DFT results

Formula, Symmetry, Theory, Result
ZnZr4Hf, P4/mmm, r2SCAN, unit cell volume (Z = 1) 129.8 Å³; volume per atom 21.64 Å³
PbFrI3, Pnma, r2SCAN+rVV10, unit cell volume 909.6 Å³; number of formula units Z 4; volume per atom 45.48 Å³
NaCl-type ThN, -, r2SCANh, unit cell volume (8 atoms) 137.5 Å³
ScCl3, R-3, rev-vdW-DF2, unit cell volume (hexagonal axes) 615.4 Å³; number of atoms in the cell 24
CoRaO3, C2/m, r2SCAN, unit cell volume (Z = 12) 798.6 Å³; volume per atom 13.31 Å³
Nb3N, Pnma, PBEsol, unit cell volume (Z = 4) 236.2 Å³; volume per atom 14.76 Å³
AlSc3N4, Cmmm, SevenNet-l3i5 (machine-learned potential), unit cell volume 174.3 Å³; number of formula units Z 2
NaB2NbO6, R-3, r2SCAN, "unit cell volume (hexagonal axes, Z = 3) 328.1 Å³; volume per atom 10.94 Å³"
ordered Sc3Ta0.5Nb0.5O, Fm-3m, LDA, unit cell volume (40 atoms) 644.4 Å³
In2GaAs2Sb, P3m1, PBEsol, unit cell volume 170.6 Å³; number of formula units Z 1; volume per atom 28.43 Å³
Cu2BeSnSe4, I-4, HSE06, unit cell volume 347.7 Å³; number of formula units Z 2
GaInP2, Cm, PBE, unit cell volume 565.6 Å³; number of formula units Z 6